Calculated properties

LaNi3Cu2 (space group P6/mmm); optB88-vdW; volume of the unit cell (Z = 1): 90.46 Å³; volume per atom: 15.08 Å³
Pb2SSe (space group R-3m); PBEsol; volume of the unit cell (hexagonal axes): 323.2 Å³; number of formula units Z: 3; volume per atom: 26.94 Å³